First-principles data

With r2SCAN, we obtain for YPt3Al5 [Pnma] a principal EFG component Vzz at the Y site of -5.21 ×10²¹ V/m² and an EFG asymmetry (Y) of 0.14.
With r2SCAN, we obtain for BaCl2·H2O [Pnma, no. 62] a principal EFG component Vzz at the Ba site of -5.44 ×10²¹ V/m², an EFG asymmetry (Ba) of 0.64, an absolute value of the nuclear quadrupole coupling constant of barium of 31.1 MHz, a highest Ba NQR frequency of 16.5 MHz, a principal EFG component Vzz at the O site of -14.2 ×10²¹ V/m² and an EFG asymmetry (O) of 0.81.
Calculations on Pd3PtB [Immm] with r2SCAN yield a principal EFG component Vzz at the B site of 0.15 ×10²¹ V/m², an absolute value of the nuclear quadrupole coupling constant of boron of 0.144 MHz and a highest B NQR frequency of 0.073 MHz.
With r2SCAN, we obtain for Ba3YIrO6 [R-3c, no. 167] a principal EFG component Vzz at the Ba site of 11.3 ×10²¹ V/m², an EFG asymmetry (Ba) of 0.39, an absolute value of the nuclear quadrupole coupling constant of barium of 64.5 MHz, a highest Ba NQR frequency of 33.1 MHz, a principal EFG component Vzz at the Y site of -16.3 ×10²¹ V/m² and an EFG asymmetry (Y) of 0.00.